Task: estimate the DFT-r2SCAN result for AlTa3N4 [Pm-3m].
Answer: net magnetic moment 0.0 μB per atom

Q: What does r2SCAN+rVV10 give for Co2 Ge1 Te5 [C2/m] (remark: the magnetic order is undecided)?
A: The net magnetic moment is 0.0 μB per atom.